Simulation summary

[r²SCAN+rVV10 shifted to the HSE06 gap] Rb2ScInBr6 in R-3: index of refraction at 589 nm for light polarized perpendicular to the c-axis = 2.03, real part of the refractive index for E ∥ c at 589 nm = 1.98